Computed values

Fe3Co6Ni2Pd4 (Cm) (Cm order with 33% unlike pairs) was studied in HSEsol (remark: doubtful: it includes the strain energy of another functional's geometry), where its ΔE relative to the Cm ordered structure (67% unlike pairs) equals 25.61 meV atom⁻¹.